We ran r2SCAN+U on Mg$_3$MnO$_4$ (magnesium manganese oxide) (space group #139) and found that its unit cell volume (Z = 2) is 156.8 Å³.
When Ba3GeNb32O56 (space group P1) is calculated with r²SCAN, the volume of the conventional unit cell (92 atoms) is 1148 Å³.
When Ca$_3$RhBi$_3$ intermetallic (space group #12) is calculated with r²SCAN, the cell volume V is 798.8 Å³, the number of atoms in the cell is 28 and the volume per atom is 28.53 Å³.
We ran r²SCAN on Rb3Fe4F13 (space group I4/mmm) and found that its volume of the conventional unit cell (40 atoms) is 557.2 Å³.
When LiNbCoAl intermetallic (space group #216) is calculated with r²SCAN, the conventional cell volume is 207.2 Å³ and the number of formula units Z is 4.
We ran r2SCANh on NaY$_2$NbO$_6$ (sodium yttrium niobium oxide) (space group #146) and found that its conventional cell volume (hexagonal axes) is 397.8 Å³ and its number of atoms in the cell is 30.
When Sr$_2$FeAgO$_6$ (strontium iron silver oxide) (space group #148) is calculated with CHGNet 0.3.0 (machine-learned potential), the cell volume V (hexagonal axes) is 380.9 Å³ and the number of formula units Z is 3.
We ran PBEsol on C$_5$Ge$_3$Si$_2$ (space group #160) and found that its volume of the conventional unit cell (hexagonal axes) is 337.2 Å³, its number of formula units Z is 3 and its volume per atom is 11.24 Å³.
We ran r2SCAN+D3(BJ)-ATM on KYS2 (space group R-3m) and found that its volume of the conventional unit cell (hexagonal axes, Z = 3) is 306.0 Å³.
We ran r²SCAN on Y$_3$Te$_2$S$_2$ (space group #12) and found that its unit cell volume is 392.5 Å³ and its number of formula units Z is 2.
When YCuOS (space group R-3m) is calculated with SevenNet-l3i5 (machine-learned potential), the volume of the unit cell (hexagonal axes) is 374.6 Å³ and the number of atoms in the cell is 24.
When K$_2$AgCuF$_6$ (potassium silver copper fluoride) (space group #225) is calculated with HSE06, the cell volume (Z = 4) is 612.8 Å³.
We ran r²SCAN on Ba$_3$ScInSb$_4$ (barium scandium indium antimonide) (space group #9) and found that its cell volume V is 1401 Å³, its number of atoms in the cell is 36 and its volume per atom is 38.91 Å³.
We ran SCAN on RhPd (space group P4/mmm) and found that its unit cell volume is 28.24 Å³ and its number of formula units Z is 1.
When Ta$_5$Au intermetallic (space group #65) is calculated with PBEsol, the cell volume V is 209.3 Å³ and the number of atoms in the cell is 12.
When MoRu$_2$Ni intermetallic (space group #123) is calculated with rMS-RPBEl, the volume of the unit cell is 52.88 Å³, the number of atoms in the cell is 4 and the volume per atom is 13.22 Å³.